Task: estimate the MACE-MPA-0 (machine-learned potential) result for Ag3Au3Ti4 (Cmmm).
Answer: cell volume V 346.5 Å³ and number of formula units Z 2

Q: What does HISS give for Ga2PdSc2 (P4/mbm)?
A: The cell volume V is 181.2 Å³, the number of formula units Z is 2 and the volume per atom is 18.12 Å³.

Task: estimate the r2SCAN result for HPdRhTh (P-6m2).
Answer: cell volume V 64.92 Å³ and number of formula units Z 1

Q: What does r2SCAN give for Al2CuLi (P-3m1)?
A: The cell volume V is 114.9 Å³ and the number of atoms in the cell is 8.

Task: estimate the r2SCAN result for wurtzite zinc(II) sulfide.
Answer: cell volume V 78.28 Å³ and number of formula units Z 2

Task: estimate the r2SCAN result for Hg3STe2 (C2).
Answer: cell volume V 370.1 Å³ and number of atoms in the cell 12

Q: What does PET-OMat-S (machine-learned potential) give for Ge3S2Sn3Te4 (Cm)?
A: The cell volume V is 686.3 Å³, the number of formula units Z is 2 and the volume per atom is 28.59 Å³.

Task: estimate the r2SCAN result for Ba2Ge3Ru (P-62m).
Answer: cell volume V (Z = 3) 516.4 Å³